Cu2S4SiSr (I-42m) (+2.4% biaxial strain in the (001) plane) was studied in DFT-HSE06, where its lowest q = 0 optical phonon frequency ν_opt (minus sign if imaginary) equals 43.54 cm-1. The (100) facet of AsNdOZn (P4/nmm) (4.0 Å film) was studied in EV93, where its largest local spin magnetic moment μ_spin equals 2.909 μ_B. Within PET-OMAD-S+D3(BJ) (machine-learned potential), chalcopyrite silver gallium diselenide (I-42d) (+1.6% uniaxial strain along [110]) is found to have a strain energy E_s of 0.997 meV atom⁻¹ and a stress along the uniaxial loading direction (positive for tension) of 0.833 GPa. Ag3Ge3P6Sn2 (I-43m) (at 300 K) was studied in DFT-r2SCAN, where its phonon frequency at which cumulative κ_lat reaches 50% of the total equals 35 cm-1 and its phonon frequency at which cumulative κ_lat reaches 90% of the total equals 279 cm-1. Cl6CsFePu (C2) was studied in r2SCAN+U, where its magnetic moment on the iron atom equals -3.62 μ_B and its magnetic moment on the plutonium atom equals 4.71 μ_B. Within DFT-r2SCAN, IrO7Sc3 (C2221) is found to have a shortest Ir–O bond length of 1.91 angstrom and a shortest Sc–O bond length of 2.08 angstrom. Within DFT-PBEsol, LaZnGa (Ima2) (on the lattice of LaZnAl) is found to have an electrical resistivity at 300 K of 61.4 uOhm cm. Within DFT-r2SCAN, BaGe2Pd4Sr (P-6m2) is found to have a plasma frequency ω_p of 5.70 eV, a root mean square (RMS) electron velocity on the Fermi surface of 7.34 ×10⁵ m/s, an electrical resistivity times electron MFP of 12.1 ×10⁻¹⁶ Ω m², a ħω_p,min of 0.96 eV, a maximum plasma frequency of 6.95 eV and a ρ × λ (best axis) of 8.20 ×10⁻¹⁶ Ω m².